First-principles data

compound  space group  case  theory  remark  result
GaTe  R$\bar{3}$m, rhombohedral  free carriers (electrons)  r²SCAN + spin-orbit coupling  The undoped crystal's own electrons and holes change the coefficient by 10 μV/K or more up to 10¹⁸ per cm³ at 600 K and up to 10¹⁹ at 900 K, and the second set's often at heavier doping and lower temperature too. Those values hang on the gap, and on giving electrons and holes the same relaxation time. r2SCAN usually makes a gap too narrow. HSE06 gives these bands a gap of 0.69 eV  Seebeck coefficient at 300 K (doping 1e+18 per cm³) -421 μV/K; Seebeck coefficient at 300 K (doping 1e+19 per cm³) -229 μV/K; Seebeck coefficient at 300 K (doping 1e+20 per cm³) -78 μV/K
GeO$_{4}$Sn  Cmmm, orthorhombic  hole carriers  HSE06 + spin-orbit coupling  -  Seebeck coefficient at 300 K (doping 1e+18 per cm³) 537 μV/K; Seebeck coefficient at 300 K (doping 1e+19 per cm³) 340 μV/K; Seebeck coefficient at 300 K (doping 1e+20 per cm³) 159 μV/K; Seebeck coefficient at 300 K (doping 1e+21 per cm³) 47 μV/K
hexagonal SeZn  -  hole carriers  r²SCAN + spin-orbit coupling  -  Seebeck coefficient at 300 K (doping 1e+18 per cm³) 475 μV/K; Seebeck coefficient at 300 K (doping 1e+19 per cm³) 287 μV/K; Seebeck coefficient at 300 K (doping 1e+20 per cm³) 135 μV/K; Seebeck coefficient at 300 K (doping 1e+21 per cm³) 40 μV/K
tetragonal perovskite BaO$_{3}$Ti  -  free carriers (electrons)  HSE06 + spin-orbit coupling  -  Seebeck coefficient at 300 K (doping 1e+18 per cm³) -519 μV/K; Seebeck coefficient at 300 K (doping 1e+19 per cm³) -324 μV/K; Seebeck coefficient at 300 K (doping 1e+20 per cm³) -148 μV/K; Seebeck coefficient at 300 K (doping 1e+21 per cm³) -33 μV/K
BaPb  Cmcm, orthorhombic  free carriers (electrons)  HSE06 + spin-orbit coupling  -  Seebeck coefficient at 300 K (doping 1e+18 per cm³) -6 μV/K; Seebeck coefficient at 300 K (doping 1e+19 per cm³) -6 μV/K; Seebeck coefficient at 300 K (doping 1e+20 per cm³) -6 μV/K; Seebeck coefficient at 300 K (doping 1e+21 per cm³) -8 μV/K
BaO$_{7}$V$_{2}$Zn  P2$_{1}$/c, monoclinic  free carriers (electrons)  HSE06 + spin-orbit coupling  The electrons are so heavy that they may hop rather than move in bands, which the calculation assumes  Seebeck coefficient at 300 K (doping 1e+18 per cm³) -744 μV/K; Seebeck coefficient at 300 K (doping 1e+19 per cm³) -546 μV/K; Seebeck coefficient at 300 K (doping 1e+20 per cm³) -348 μV/K; Seebeck coefficient at 300 K (doping 1e+21 per cm³) -152 μV/K
Ba2ZnZrS5  Cmc21  holes  HSE06 + spin-orbit coupling  -  Seebeck coefficient at 300 K (doping 1e+18 per cm³) 572 μV/K; Seebeck coefficient at 300 K (doping 1e+19 per cm³) 376 μV/K; Seebeck coefficient at 300 K (doping 1e+20 per cm³) 192 μV/K
As$_{3}$SbSe$_{6}$  P2$_{1}$/m, monoclinic  hole carriers  r²SCAN + spin-orbit coupling  The undoped crystal's own electrons and holes change the coefficient by 10 μV/K or more up to 10¹⁸ per cm³ at 600 K and up to 10¹⁹ at 900 K, and the second set's often at heavier doping and lower temperature too. Those values, of which some even have their sign reversed, hang on the gap, and on giving electrons and holes the same relaxation time. r2SCAN usually makes a gap too narrow. HSE06 gives these bands a gap of 0.91 eV  Seebeck coefficient at 300 K (doping 1e+18 per cm³) 540 μV/K; Seebeck coefficient at 300 K (doping 1e+19 per cm³) 343 μV/K; Seebeck coefficient at 300 K (doping 1e+20 per cm³) 160 μV/K; Seebeck coefficient at 300 K (doping 1e+21 per cm³) 21 μV/K
H$_{5}$Rb$_{3}$Zn  I4/mcm, tetragonal  hole carriers  HSE06 + spin-orbit coupling  -  Seebeck coefficient at 300 K (doping 1e+18 per cm³) 504 μV/K; Seebeck coefficient at 300 K (doping 1e+19 per cm³) 308 μV/K; Seebeck coefficient at 300 K (doping 1e+20 per cm³) 133 μV/K; Seebeck coefficient at 300 K (doping 1e+21 per cm³) 37 μV/K
B$_{2}$C$_{2}$Mg  Cmce, orthorhombic  free carriers (electrons)  HSE06 + spin-orbit coupling  -  Seebeck coefficient at 300 K (doping 1e+18 per cm³) -541 μV/K; Seebeck coefficient at 300 K (doping 1e+19 per cm³) -345 μV/K; Seebeck coefficient at 300 K (doping 1e+20 per cm³) -164 μV/K; Seebeck coefficient at 300 K (doping 1e+21 per cm³) -75 μV/K
Ag$_{2}$GeS$_{4}$Sr  I222, orthorhombic  free carriers (electrons)  HSE06 + spin-orbit coupling  -  Seebeck coefficient at 300 K (doping 1e+18 per cm³) -326 μV/K; Seebeck coefficient at 300 K (doping 1e+19 per cm³) -146 μV/K; Seebeck coefficient at 300 K (doping 1e+20 per cm³) -52 μV/K
IrSi$_{3}$Tb  I4mm, tetragonal  hole carriers  HSE06  -  Seebeck coefficient at 300 K (doping 1e+18 per cm³) 3 μV/K; Seebeck coefficient at 300 K (doping 1e+19 per cm³) 3 μV/K; Seebeck coefficient at 300 K (doping 1e+20 per cm³) 3 μV/K; Seebeck coefficient at 300 K (doping 1e+21 per cm³) 2 μV/K
BaAl2Si2  Pnma  electrons  r²SCAN + spin-orbit coupling  The undoped crystal's own electrons and holes change the coefficient by 10 μV/K or more up to 10²⁰ per cm³ at 300 K, up to 10²⁰ at 600 K and up to 10²⁰ at 900 K, and the second set's often at heavier doping and lower temperature too. Those values, of which some even have their sign reversed, hang on the overlap, and on giving electrons and holes the same relaxation time. r2SCAN can close a real gap. HSE06 gives these bands no gap  Seebeck coefficient at 300 K (doping 1e+18 per cm³) 4 μV/K; Seebeck coefficient at 300 K (doping 1e+19 per cm³) 3 μV/K; Seebeck coefficient at 300 K (doping 1e+20 per cm³) -10 μV/K; Seebeck coefficient at 300 K (doping 1e+21 per cm³) -15 μV/K
stillwellite-type BLaO$_{5}$Si  P3$_{1}$, trigonal  hole carriers  r²SCAN + spin-orbit coupling  -  Seebeck coefficient at 300 K (doping 1e+18 per cm³) 716 μV/K; Seebeck coefficient at 300 K (doping 1e+19 per cm³) 518 μV/K; Seebeck coefficient at 300 K (doping 1e+20 per cm³) 318 μV/K; Seebeck coefficient at 300 K (doping 1e+21 per cm³) 106 μV/K
C$_{2}$CuN$_{7}$Sr$_{6}$  P2$_{1}$/c, monoclinic  hole carriers  r²SCAN + spin-orbit coupling  The undoped crystal's own electrons and holes change the coefficient by 10 μV/K or more up to 10¹⁸ per cm³ at 900 K, and the second set's often at heavier doping and lower temperature too. Those values hang on the gap, and on giving electrons and holes the same relaxation time. r2SCAN usually makes a gap too narrow. HSE06 gives these bands a gap of 2.31 eV; The holes are so heavy that they may hop rather than move in bands, which the calculation assumes  Seebeck coefficient at 300 K (doping 1e+18 per cm³) 771 μV/K; Seebeck coefficient at 300 K (doping 1e+19 per cm³) 572 μV/K; Seebeck coefficient at 300 K (doping 1e+20 per cm³) 373 μV/K; Seebeck coefficient at 300 K (doping 1e+21 per cm³) 170 μV/K
rock-salt HRb  Fm$\bar{3}$m, cubic  hole carriers  r²SCAN + spin-orbit coupling  -  Seebeck coefficient at 300 K (doping 1e+18 per cm³) 639 μV/K; Seebeck coefficient at 300 K (doping 1e+19 per cm³) 441 μV/K; Seebeck coefficient at 300 K (doping 1e+20 per cm³) 248 μV/K; Seebeck coefficient at 300 K (doping 1e+21 per cm³) 93 μV/K
LiNbO$_{6}$Sr$_{3}$  R$\bar{3}$c, rhombohedral  free carriers (electrons)  HSE06 + spin-orbit coupling  -  Seebeck coefficient at 300 K (doping 1e+18 per cm³) -663 μV/K; Seebeck coefficient at 300 K (doping 1e+19 per cm³) -466 μV/K; Seebeck coefficient at 300 K (doping 1e+20 per cm³) -274 μV/K; Seebeck coefficient at 300 K (doping 1e+21 per cm³) -109 μV/K
AlGaTe$_{2}$  P$\bar{6}$m2, hexagonal  hole carriers  HSE06 + spin-orbit coupling  -  Seebeck coefficient at 300 K (doping 1e+18 per cm³) 378 μV/K; Seebeck coefficient at 300 K (doping 1e+19 per cm³) 192 μV/K; Seebeck coefficient at 300 K (doping 1e+20 per cm³) 62 μV/K
La2Ag2Ti3O10  I4/mmm  electrons  HSE06 + spin-orbit coupling  -  Seebeck coefficient at 300 K (doping 1e+18 per cm³) -466 μV/K; Seebeck coefficient at 300 K (doping 1e+19 per cm³) -267 μV/K; Seebeck coefficient at 300 K (doping 1e+20 per cm³) -80 μV/K
CrMgO$_{4}$  Cmcm, orthorhombic  free carriers (electrons)  r²SCAN + spin-orbit coupling  -  Seebeck coefficient at 300 K (doping 1e+18 per cm³) -657 μV/K; Seebeck coefficient at 300 K (doping 1e+19 per cm³) -459 μV/K; Seebeck coefficient at 300 K (doping 1e+20 per cm³) -268 μV/K; Seebeck coefficient at 300 K (doping 1e+21 per cm³) -121 μV/K
BaMgO2  P3121  holes  r²SCAN + spin-orbit coupling  The holes are so heavy that they may hop rather than move in bands, which the calculation assumes  Seebeck coefficient at 300 K (doping 1e+18 per cm³) 779 μV/K; Seebeck coefficient at 300 K (doping 1e+19 per cm³) 580 μV/K; Seebeck coefficient at 300 K (doping 1e+20 per cm³) 382 μV/K; Seebeck coefficient at 300 K (doping 1e+21 per cm³) 185 μV/K
BeGeP$_{2}$  I$\bar{4}$2d, tetragonal  free carriers (electrons)  r²SCAN + spin-orbit coupling  The undoped crystal's own electrons and holes change the coefficient by 10 μV/K or more up to 10¹⁸ per cm³ at 900 K, and the second set's often at heavier doping and lower temperature too. Those values hang on the gap, and on giving electrons and holes the same relaxation time. r2SCAN usually makes a gap too narrow. HSE06 gives these bands a gap of 1.58 eV  Seebeck coefficient at 300 K (doping 1e+18 per cm³) -430 μV/K; Seebeck coefficient at 300 K (doping 1e+19 per cm³) -240 μV/K; Seebeck coefficient at 300 K (doping 1e+20 per cm³) -94 μV/K; Seebeck coefficient at 300 K (doping 1e+21 per cm³) -37 μV/K
AlBaFGe  P4/nmm, tetragonal  free carriers (electrons)  r²SCAN + spin-orbit coupling  The undoped crystal's own electrons and holes change the coefficient by 10 μV/K or more up to 10²⁰ per cm³ at 300 K, up to 10²⁰ at 600 K and up to 10²⁰ at 900 K, and the second set's often at heavier doping and lower temperature too. Those values, of which some even have their sign reversed, hang on the overlap, and on giving electrons and holes the same relaxation time. r2SCAN can close a real gap. HSE06 gives these bands no gap  Seebeck coefficient at 300 K (doping 1e+18 per cm³) 19 μV/K; Seebeck coefficient at 300 K (doping 1e+19 per cm³) 18 μV/K; Seebeck coefficient at 300 K (doping 1e+20 per cm³) 10 μV/K; Seebeck coefficient at 300 K (doping 1e+21 per cm³) -19 μV/K
GaHf$_{2}$Ni$_{2}$Sb  I$\bar{4}$2d, tetragonal  hole carriers  HSE06 + spin-orbit coupling  -  Seebeck coefficient at 300 K (doping 1e+18 per cm³) 545 μV/K; Seebeck coefficient at 300 K (doping 1e+19 per cm³) 353 μV/K; Seebeck coefficient at 300 K (doping 1e+20 per cm³) 190 μV/K; Seebeck coefficient at 300 K (doping 1e+21 per cm³) 63 μV/K
FO$_{3}$ScSr$_{2}$  P4/nmm, tetragonal  free carriers (electrons)  r²SCAN + spin-orbit coupling  -  Seebeck coefficient at 300 K (doping 1e+18 per cm³) -404 μV/K; Seebeck coefficient at 300 K (doping 1e+19 per cm³) -214 μV/K; Seebeck coefficient at 300 K (doping 1e+20 per cm³) -69 μV/K
FeH$_{8}$Mg$_{2}$Na$_{2}$  Pbam, orthorhombic  free carriers (electrons)  HSE06 + spin-orbit coupling  -  Seebeck coefficient at 300 K (doping 1e+18 per cm³) -524 μV/K; Seebeck coefficient at 300 K (doping 1e+19 per cm³) -330 μV/K; Seebeck coefficient at 300 K (doping 1e+20 per cm³) -172 μV/K; Seebeck coefficient at 300 K (doping 1e+21 per cm³) -65 μV/K
Cs$_{2}$F$_{7}$Pa  C2/c, monoclinic  free carriers (electrons)  HSE06 + spin-orbit coupling  The electrons are so heavy that they may hop rather than move in bands, which the calculation assumes  Seebeck coefficient at 300 K (doping 1e+18 per cm³) -825 μV/K; Seebeck coefficient at 300 K (doping 1e+19 per cm³) -627 μV/K; Seebeck coefficient at 300 K (doping 1e+20 per cm³) -428 μV/K; Seebeck coefficient at 300 K (doping 1e+21 per cm³) -228 μV/K
CoAuS2  P63/mmc  holes  r²SCAN + spin-orbit coupling  The undoped crystal's own electrons and holes change the coefficient by 10 μV/K or more up to 10¹⁹ per cm³ at 600 K and up to 10²⁰ at 900 K, and the second set's often at heavier doping and lower temperature too. Those values, of which some even have their sign reversed, hang on the gap, and on giving electrons and holes the same relaxation time. r2SCAN usually makes a gap too narrow. HSE06 gives these bands a gap of 1.17 eV  Seebeck coefficient at 300 K (doping 1e+18 per cm³) 511 μV/K; Seebeck coefficient at 300 K (doping 1e+19 per cm³) 316 μV/K; Seebeck coefficient at 300 K (doping 1e+20 per cm³) 144 μV/K
AgMo$_{2}$O$_{8}$Sc  P$\bar{3}$m1, trigonal  hole carriers  r²SCAN + spin-orbit coupling  The holes are so heavy that they may hop rather than move in bands, which the calculation assumes  Seebeck coefficient at 300 K (doping 1e+18 per cm³) 833 μV/K; Seebeck coefficient at 300 K (doping 1e+19 per cm³) 635 μV/K; Seebeck coefficient at 300 K (doping 1e+20 per cm³) 436 μV/K; Seebeck coefficient at 300 K (doping 1e+21 per cm³) 234 μV/K
S$_{6}$SnTe$_{2}$  C2/m, monoclinic  hole carriers  r²SCAN + spin-orbit coupling  The undoped crystal's own electrons and holes change the coefficient by 10 μV/K or more up to 10¹⁸ per cm³ at 600 K and up to 10¹⁹ at 900 K, and the second set's often at heavier doping and lower temperature too. Those values hang on the gap, and on giving electrons and holes the same relaxation time. r2SCAN usually makes a gap too narrow. HSE06 gives these bands a gap of 1.13 eV  Seebeck coefficient at 300 K (doping 1e+18 per cm³) 674 μV/K; Seebeck coefficient at 300 K (doping 1e+19 per cm³) 475 μV/K; Seebeck coefficient at 300 K (doping 1e+20 per cm³) 278 μV/K; Seebeck coefficient at 300 K (doping 1e+21 per cm³) 92 μV/K
B$_{4}$H$_{16}$NaY  Cmcm, orthorhombic  hole carriers  HSE06 + spin-orbit coupling  -  Seebeck coefficient at 300 K (doping 1e+18 per cm³) 752 μV/K; Seebeck coefficient at 300 K (doping 1e+19 per cm³) 554 μV/K; Seebeck coefficient at 300 K (doping 1e+20 per cm³) 355 μV/K; Seebeck coefficient at 300 K (doping 1e+21 per cm³) 154 μV/K
BaH$_{9}$Re  P6$_{3}$/mmc, hexagonal  hole carriers  r²SCAN + spin-orbit coupling  -  Seebeck coefficient at 300 K (doping 1e+18 per cm³) 457 μV/K; Seebeck coefficient at 300 K (doping 1e+19 per cm³) 263 μV/K; Seebeck coefficient at 300 K (doping 1e+20 per cm³) 107 μV/K; Seebeck coefficient at 300 K (doping 1e+21 per cm³) 57 μV/K